Simulation summary

crystal & space group & method & optical dielectric constant (real part, 633 nm) & imaginary part of the relative permittivity at 633 nm \\
\hline
tetragonal BaZnAlSi$_{2}$ & I$\bar{4}$m2 & r²SCAN & 13 & 25 \\
tetragonal La$_{5}$Mg$_{3}$ & P4/mmm & r²SCAN & -9.3 & 22 \\
tetragonal Sr$_{2}$Ni$_{4}$SnGe$_{3}$ & P$\bar{4}$m2 & r²SCAN & -6.8 & 11 \\
Sc2Ir & Pnma & r²SCAN & 2.2 & 18 \\
triclinic Ag$_{5}$Zn$_{2}$Al$_{2}$ & P$\bar{1}$ & r²SCAN & -13 & 20 \\
Ca4PdGe3 & Pmm2 & r²SCAN & 7.4 & 13 \\
tetragonal ZrPd$_{6}$Zn & P4/mmm & r²SCAN & 8.8 & 34 \\
monoclinic Pd$_{5}$Pt$_{2}$Au$_{5}$ & C2/m & r²SCAN & -11 & 17 \\
monoclinic FeNi & C2/m & r²SCAN & -4.9 & 25 \\
YPt6Cu & P4/mmm & r²SCAN & -2.9 & 22 \\
Sc4BiSbSe2 & P2/m & r²SCAN & 5.4 & 9.2 \\
orthorhombic RuPt & Pmmn & r²SCAN & -34 & 38 \\
tetragonal TaPd$_{5}$Ag$_{2}$ & I4/mmm & r²SCAN & 6.1 & 37 \\
tetragonal BaSrMg$_{2}$Bi$_{4}$ & I4mm & r2SCAN+rVV10 & 8.0 & 3.4 \\
monoclinic PdRh$_{2}$Te$_{4}$ & C2/m & r²SCAN & -6.3 & 21 \\
orthorhombic Ag$_{6}$SnTe$_{4}$ & Fmm2 & r2SCAN+rVV10 & 14 & 18 \\
tetragonal Ti$_{3}$Mn$_{2}$Pd & P4/mmm & r²SCAN & 11 & 28 \\
tetragonal BaMg$_{2}$PtGa & I4mm & r²SCAN & -9.9 & 11 \\
cubic CaYAuSn & F$\bar{4}$3m & r²SCAN & 2.4 & 18 \\
HfZrMnFe & F-43m & r²SCAN & 0.88 & 10 \\
Y2Zn3Si & Pmc21 & r²SCAN & -1.0 & 21 \\
orthorhombic La$_{2}$PtCu$_{3}$ & Fmmm & r²SCAN & -3.4 & 7.5 \\
Rh3ZnC & Pm-3m & r²SCAN & -4.0 & 36 \\
orthorhombic Ca$_{2}$AuAl & Amm2 & r²SCAN & -7.6 & 9.6 \\